crystal & space group & method & remark & result \\
\hline
Rb$_2$K$_4$Fe$_2$O$_5$ & C2/m & PBE+U & - & total spin moment per formula unit 0.00 μB \\
FeCu$_2$Al$_2$In$_2$ & F222 & PBEsol & another spin order may be lower & total spin moment 0.51 μB/formula unit \\
Ga$_2$Al$_3$O$_8$ & C2/m & r²SCAN & - & net magnetic moment per f.u. 1.00 μ_B \\
Sc$_3$Co$_3$SnSi$_2$ & P$\bar{6}$2m & r²SCAN & - & magnetic moment 0.00 μB/formula unit \\
Bi12RuO20 & I23 & r²SCAN & - & net magnetic moment 0.00 μB/formula unit \\
Cs10TaAsS8Cl4 & Imm2 & HSEsol & - & magnetic moment 0.00 μB per formula unit \\
AgBiSeBr2 & Cmcm & HSE06+D3 & - & total spin moment per formula unit 0.00 μB \\
Ba$_2$Pd & P4$_2$/mnm & PBEsol & - & total moment μ$_{tot}$ 0.00 μB per formula unit \\
MgTi$_4$N$_5$ & Immm & r²SCAN & - & net magnetic moment per f.u. 0.00 μ_B \\
Zn$_3$WO$_5$ & P$\bar{6}$2m & r²SCAN & - & net magnetic moment 0.00 μB/formula unit \\
CuFO3Sb & P-1 & r2SCAN+U & - & magnetic moment per formula unit 0.00 μB \\
MoSi2-type Ti2Pd & I4/mmm & r²SCAN & - & magnetic moment per formula unit 0.00 μB \\
K$_2$TeSe$_2$ & Immm & r2SCAN+rVV10 & - & net magnetic moment 0.00 μB per formula unit \\
VSSe & P$\bar{6}$m2 & r2SCAN+rVV10 & another spin order may be lower & total magnetic moment 0.93 μB/formula unit \\
Ti(CO$_3$)$_2$ & P2$_1$/c & r²SCAN & - & magnetic moment per formula unit 0.00 μB \\
HfW2O6 & Pnnm & r²SCAN & - & net magnetic moment per f.u. 0.00 μ_B \\